Computed values

compound, space group, method, remark, total spin moment [μB/formula unit]
KTaSe2, P63/mmc, r2SCAN+rVV10, -, 0.00
InGa2Se3, Cm, r2SCAN meta-GGA, -, 0.00
FeNb3S6, P6322, r2SCAN meta-GGA, -, 0.00
tetragonal U3Si, -, r2SCAN+rVV10, -, 1.50
Ca2Ti3O8, C2/m, r2SCAN+rVV10, -, 0.00
MgCu3Zn3, I-43m, r2SCAN meta-GGA, -, 0.00
SnSe2, Pnma, r2SCAN+rVV10, -, 0.00
Ta3MnRu2, Cmmm, r2SCAN meta-GGA, -, 0.8
UZrN2, R-3m, r2SCAN meta-GGA, -, 2.1
MnCrP2, P63/mmc, AM05, another spin order may be lower, 1.02
NdBiAl2O6, R3, HSE06 hybrid DFT, 4f moments left out, 0.00
Li3ZnSi2, R3m, r2SCAN meta-GGA, -, 0.00